Computed values

Cs2Ni3PuF12 (#12) by r²SCAN+U -> cell volume 594.7 Å³, number of formula units Z 2, volume per atom 16.52 Å³
Fe6O5Cl8 (#8) by r²SCAN+U -> volume of the conventional unit cell (Z = 2) 831.8 Å³
TaFeP (#62) by DFT (r2SCAN) -> volume of the conventional unit cell (12 atoms) 149.5 Å³
AuCu3-type ScIn3 (Pm-3m) by DFT (PBE) -> unit cell volume 92.51 Å³, number of formula units Z 1, volume per atom 23.13 Å³
rock salt SnTe (#225) by DFT (PBE) -> cell volume V (Z = 4) 267.5 Å³, volume per atom 33.43 Å³
CsNaPbF6 (#149) by DFT (r2SCAN) -> cell volume V (Z = 1) 192.2 Å³
ordered InAs0.6Sb0.4 (#160) by DFT (r2SCAN) -> conventional cell volume (hexagonal axes) 934.8 Å³, number of atoms in the cell 30, volume per atom 31.16 Å³
Mg2InN (R-3m) by DFT (r2SCAN) -> volume of the unit cell (hexagonal axes) 203.7 Å³, number of formula units Z 3
Na3Tl3FeBr8 (C2/m) by r²SCAN+U+rVV10 -> unit cell volume 939.3 Å³, number of formula units Z 2
Al3B5Sb8 (#156) by PBE+D3(BJ) -> unit-cell volume 325.1 Å³, number of formula units Z 1
CaTlTeI (R3m) by DFT-LDA -> cell volume (hexagonal axes) 411.3 Å³, number of formula units Z 3
RuCo2NiRh2Al6 (#25) by hybrid DFT (HSE06) -> unit cell volume (Z = 1) 147.4 Å³
La2GeMoN4 (P-6m2) by DFT (PBE) -> unit cell volume (8 atoms) 116.5 Å³
AgInSnO4 (#26) by SevenNet-l3i5 (machine-learned potential) -> unit cell volume 193.5 Å³, number of formula units Z 2
CTe2 (#60) by r²SCAN+rVV10 -> unit cell volume (12 atoms) 409.4 Å³, volume per atom 34.12 Å³
dolomite CaMg(CO3)2 (#148) by MS2 -> unit cell volume (hexagonal axes, Z = 3) 320.1 Å³, volume per atom 10.67 Å³
PtCu3 (Pm-3m) by revPBE -> unit-cell volume 52.65 Å³, number of atoms in the cell 4, volume per atom 13.16 Å³
Sc3IrO7 (Pm) by DFT (r2SCAN) -> unit cell volume (22 atoms) 246.8 Å³
MgHfNb7C6As4 (#6) by DFT (r2SCAN) -> unit cell volume 278.9 Å³, number of formula units Z 1
SrPtGe3 (Fmm2) by PET-MAD-S 1.6 (machine-learned potential) -> cell volume (Z = 4) 413.4 Å³
wurtzite SiGe (P63mc) by DFT (r2SCAN) -> conventional cell volume 85.20 Å³, number of formula units Z 2
BaSr3O4 (#221) by DFT (r2SCAN) -> unit cell volume 146.5 Å³, number of formula units Z 1
MnRu5 (#38) by SevenNet-l3i5 (machine-learned potential) -> unit cell volume 162.9 Å³, number of atoms in the cell 12, volume per atom 13.58 Å³
ZrV2GaN (#63) by r²SCAN+D3(BJ)-ATM -> volume of the unit cell 265.8 Å³, number of formula units Z 4, volume per atom 13.29 Å³
LiNdTiO4 (#129) by DFT (r2SCAN) -> conventional cell volume (14 atoms) 167.4 Å³, volume per atom 11.96 Å³
V5MoSi2 (#115) by DFT (r2SCAN) -> cell volume V (Z = 1) 104.6 Å³
Cs2Pt3As4 (#69) by DFT (r2SCAN) -> volume of the conventional unit cell 1148 Å³, number of formula units Z 4
WHf2SiO8 (#3) by DFT (PBEsol) -> unit cell volume 126.9 Å³, number of formula units Z 1
InSbTeSe (#46) by DFT (PBEsol) -> cell volume 451.9 Å³, number of formula units Z 4
Sn4Ge6S2TeSe7 (Pm) by MACE-MPA-0 (machine-learned potential) (remark: doubtful: it relaxed to a cell whose proportions differ from the given one's by over 8%) -> conventional cell volume 552.1 Å³, number of formula units Z 1, volume per atom 27.60 Å³
TaW2CN2 (#156) by MACE-MPA-0 (machine-learned potential) -> cell volume V 62.49 Å³, number of formula units Z 1
NbMo2Se2Te4 (#156) by vdW-DF-cx -> unit cell volume (Z = 1) 222.5 Å³